When the monoclinic Ga2Cu2Te3Se(11-1) surface [#5] is calculated with r2SCAN+rVV10, the depth of the conduction band minimum below the vacuum level in semilocal DFT is 4.16 eV and the surface semilocal ionization energy is 4.84 eV.

We ran r2SCAN+rVV10 on the tetragonal Zr3MgBa2O9(001) surface [#123] (remark: the crystal distorts in a learned potential) and found that its depth of the conduction band minimum below the vacuum level in semilocal DFT is 3.16 eV and its surface semilocal ionization energy is 6.40 eV.

We ran r2SCAN+rVV10 on the trigonal In2TeS(0001) surface [#156] (remark: from the mean of two unlike faces) and found that its depth of the conduction band minimum below the vacuum level in semilocal DFT is 4.04 eV and its surface semilocal ionization energy is 4.88 eV.

When the (110) surface of TiSn2O4 [P42/mbc] is calculated with r2SCAN+rVV10, the depth of the conduction band minimum below the vacuum level in semilocal DFT is 3.47 eV and the surface semilocal ionization energy is 4.68 eV.

We ran r2SCAN on the (10-14) surface of KDyTe2 [R-3m] (remark: 4f levels left out) and found that its depth of the conduction band minimum below the vacuum level in semilocal DFT is 3.06 eV and its surface semilocal ionization energy is 4.70 eV.

We ran r2SCAN+rVV10 on the trigonal Si7C7F(0001) surface [#164] and found that its depth of the conduction band minimum below the vacuum level in semilocal DFT is 6.28 eV and its surface semilocal ionization energy is 7.91 eV.

We ran r2SCAN+rVV10 on the monoclinic Ga2Ca3N4(101) surface [#15] (remark: about 1.2 eV less on a face of like energy) and found that its depth of the conduction band minimum below the vacuum level in semilocal DFT is 0.69 eV and its surface semilocal ionization energy is 3.25 eV.

We ran r2SCAN+U+rVV10 on the orthorhombic NiPr2BaO5(010) surface [#71] (remark: about 0.8 eV less on a face of like energy; 4f levels left out) and found that its depth of the conduction band minimum below the vacuum level in semilocal DFT is 2.93 eV and its surface semilocal ionization energy is 5.39 eV.

We ran r2SCAN on the trigonal copper(I) phosphate(0001) surface [#164] and found that its depth of the conduction band minimum below the vacuum level in semilocal DFT is 4.19 eV and its surface semilocal ionization energy is 4.91 eV.

When the rhombohedral AlLu3O6(21-34) surface [#148] is calculated with r2SCAN+rVV10 (remark: about 0.3 eV less on a face of like energy), the depth of the conduction band minimum below the vacuum level in semilocal DFT is 0.66 eV and the surface semilocal ionization energy is 5.54 eV.